r2SCAN run on Co2Tb4C3 (P2/m, monoclinic) finished: shear modulus G = 46.8 GPa, Young's modulus E = 121 GPa, ν = 0.29, crystal density = 8.15 g/cm3, bulk modulus of elasticity = 94.0 GPa, universal elastic anisotropy index = 0.90
r2SCAN run on Hf3Ca2S8 (C2/m, monoclinic) finished: bandgap pressure coefficient α_P = -34.4 meV/GPa, calculated band-gap deformation potential dE_g/d ln V = 2.05 eV, calculated hydrostatic deformation potential of the lowest direct gap (dE/d ln V) = 1.97 eV, bulk modulus of elasticity = 59.6 GPa
r2SCAN run on Zn3GaO4 (I-42m) finished: plasma frequency ω_p = 3.99 eV, Fermi velocity v_F (rms) = 8.70 ×10⁵ m/s, figure of merit ρ_0λ = 27.0 ×10⁻¹⁶ Ω m², ω_p,min = 3.97 eV, largest principal plasma frequency = 4.00 eV, electrical resistivity times electron mean free path (ρ·λ) for transport along the best axis = 26.6 ×10⁻¹⁶ Ω m²
r²SCAN+U+rVV10 run on WTl2CsBr8 (P2/m, monoclinic) finished: max. atomic-sphere spin moment m_s = 1.33 μ_B
PBEsol run on Al5CoFe4 (P4/mmm, tetragonal) finished: density of electronic states g(E) within roughly 0.2 eV on either side of the Fermi level = 0.923 states/eV per atom, spin polarization around the Fermi energy = -66.89 %, maximum atom-resolved spin moment = 0.712 μ_B, MCA energy (positive for easy-axis anisotropy) = 0.006 meV per atom, magnetocrystalline anisotropy energy density (positive for an easy axis) = 0.079 MJ/m³, m_L (most magnetic element) = 0.041 μ_B
r2SCAN run on Sr3WCr2MnCu2 (Cmcm) finished: largest atom-resolved magnetic moment = 3.95 μ_B, magnetization = 0.00 T, absolute DOS spin polarization at E_F = 0.00 %
r2SCAN run on Cu6RhNiSr2 (R-3, rhombohedral) finished: shear modulus G = 28.4 GPa, Young's modulus E = 76.9 GPa, ν = 0.35, crystal density = 6.77 g/cm3, bulk modulus of elasticity = 87.1 GPa, universal elastic anisotropy index = 1.3
PBEsol run on AlScYLaO6 (R3, rhombohedral), ε_biax = +1.6% in the (0001) plane finished: static dielectric constant = 25.7
r2SCAN run on Mg2SrN2 (P-3m1, trigonal), 300 K finished: 50% thermal conductivity accumulation frequency = 83 cm⁻¹, 90% thermal conductivity accumulation frequency = 263 cm⁻¹
r²SCAN+rVV10 with HSE06 band edges run on film of SrMg2N2(0001) on Ag2MoO4(111) finished: VBO (SrMg2N2 relative to Ag2MoO4) = 2.24 eV, CBO (SrMg2N2 relative to Ag2MoO4) = 1.69 eV
r2SCAN run on W2Sr5N7 (P-1, triclinic) finished: electron DOS effective mass = 2.1 mₑ, effective density of states in the conduction band at 300 K = 7.5e+19 cm^-3, energy separation between the two lowest conduction bands = 0.06 eV, m_h = 13 mₑ, hole DOS effective mass = 8.7 mₑ, N_v at 300 K = 6.4e+20 cm^-3
HSE06 run on HfFe4Zr (F-43m) finished: E_f = -0.16 eV/atom
r2SCAN run on BaRhAl6 (P4/mmm) finished: reflectance trough wavelength = 530 nm, reflectivity at the bottom of the spectral dip = 47 %
r2SCAN run on Y3Au4In2 (Amm2) finished: C11 = 110 GPa, C12 = 78.2 GPa, C13 = 77.5 GPa, C22 = 151 GPa, C23 = 74.2 GPa, C33 = 146 GPa
OFR2 run on PtPdSb4 (Fd-3m) (remark: doubtful: it includes the strain energy of another functional's geometry) finished: E_f = -0.24 eV/atom
PBEsol run on V5KS8 (C2/m, monoclinic), neutral vanadium monovacancy (site 2 of 3), 28-atom host supercell finished: mean outward relaxation of the nearest neighbours around the defect = -0.054 Å, maximum host-atom displacement = 0.193 Å